{"compound": "RhSrBN", "space_group": "P4/nmm", "method": "DFT-r2SCAN", "average interband contribution to Im(ε) in the 800–2500 nm range": 9.4}
{"compound": "SrMg2N2(0001) on rhombohedral alumina(0001)", "method": "r²SCAN+rVV10", "work of separation [J/m²]": 2.25, "shortest nearest-neighbour distance across the interface [Å]": 1.84, "interface dipole [eV]": 0.854}
{"compound": "orthorhombic dibarium silicate", "method": "DFT-r2SCAN", "Fröhlich polaron binding energy E_p (hole) [meV]": 420, "Fröhlich binding energy for electrons [meV]": 162}
{"compound": "IrAlS", "space_group": "Pmn21", "method": "DFT-PBEsol", "remark": "doubtful", "static dielectric constant κ": 25.9}